formula & space group & system & theory & result & measured \\
\hline
TiVFe₆ (1 1 3) surface & P4/mmm, no. 123 & - & DFT-r2SCAN & surface energy γ 2.54 J m⁻² & - \\
La₂Co₂Ni & C2/m, no. 12 & - & DFT-r2SCAN & cobalt electric field gradient (Vzz) -2.94 ×10²¹ V/m²; EFG asymmetry parameter η at the Co site 0.88; size of the Co NMR quadrupolar coupling CQ 29.9 MHz; highest zero-field quadrupole resonance frequency of the Co nuclei 5.87 MHz & - \\
CaSO₄ & P6₄22, no. 181 & holes & HSE06 + spin-orbit coupling & Seebeck coefficient at 900 K and a carrier concentration of 1e+18 cm⁻³ 806 uV/K; Seebeck coefficient at 900 K and a carrier concentration of 1e+19 cm⁻³ 608 uV/K; Seebeck coefficient at 900 K and a carrier concentration of 1e+20 cm⁻³ 410 uV/K; Seebeck coefficient at 900 K and a carrier concentration of 1e+21 cm⁻³ 216 uV/K & - \\
Al7NP6 & I-4m2 & on the lattice of Ga7NP6 & PET-OMAD-S (machine-learned potential) & lowest ω_opt(Γ) (< 0 if imaginary) 75.14 cm-1 & - \\
Co2SiO4 & Fd-3m & - & r²SCAN+U & modulus of elasticity in shear 90 GPa; Young's modulus 236 GPa & Co2SiO4 (olivine, Pnma): shear modulus = 62 GPa (single crystal, 298 K, isotropic average) \\
InSeBr & P6₃mc, no. 186 & - & PET-OMat-S+D3(BJ) (machine-learned potential) & atomic volume 28.2 A^3/atom & - \\
Zr₆ON (101̄1) surface & R3̄, no. 148 & outermost layer Zr, subsurface Zr, Zr and N and, on the other side, outermost layer O, subsurface Zr & DFT-r2SCAN & mean surface energy γ 1.95 J m⁻²; average isotropic surface stress (positive = tensile) 1.9 N/m & - \\
ZrPdCuTl & F-43m & on the lattice of ZrPdAuTl & DFT (LDA) & density of electronic states g(E) within roughly 0.2 eV on either side of the Fermi level 0.434 states/eV per atom; average band velocity magnitude at EF 4.809 10⁵ m/s & - \\
La₅AgAu₄ & P4/mmm, no. 123 & - & DFT-r2SCAN & bulk modulus 68 GPa & - \\
SrPd8Zn4 & I4/mmm & - & DFT-r2SCAN & 4d-projected local density of states at the Fermi level per eV per strontium atom 0.30; 4d-projected local density of states at the Fermi level per eV per palladium atom 0.24; 3d-projected local density of states at the Fermi level per eV per zinc atom 0.007 & - \\
MgRhTe & F4̄3m, no. 216 & - & DFT-r2SCAN & CIELAB lightness L* 57; a* (CIELAB colour) 1; colour coordinate b* -1; CIELAB chroma 1 & - \\
Rb2Tl2CdBr6 & C2/m & - & DFT-HSE06 & calculated E_gap 3.76 eV & - \\